CaMo2O4 (Fd-3m, cubic) by PBEsol+DMFT at 600 K => fraction of states at the poorer edge of the gap from a single magnetic species in dynamical mean-field theory 83 %